Calculated properties

r²SCAN+rVV10 with HSE06 band edges gives rhombohedral Bi$_{2}$Se$_{3}$(0001) contacted by hexagonal Ru$_{7}$B$_{3}$(0001) (remark: this method failed a lab check: a barrier's change between two metals on one substrate) a φ$_{Bp}$ of 0.87 eV.
r²SCAN with HSE06 band edges predicts that the W/Cd$_{2}$SeTe(001) contact (remark: this method failed a lab check: a barrier's change between two contacts on one III–V crystal; this method failed a lab check: a barrier's change between two nitrides or other such compounds on Si or Ge) has a φ$_{Bp}$ of 0.762 eV.
r²SCAN with HSE06 band edges gives the PdTi/Al$_{2}$O$_{3}$ interface (remark: a learned potential made the glass; doubtful) a φ$_{Bp}$ of 4.368 eV.
r²SCAN with HSE06 band edges gives the Y$_{3}$Co/SiO$_{2}$ interface (remark: a learned potential made the glass; doubtful) a φ$_{Bp}$ of 6.03 eV.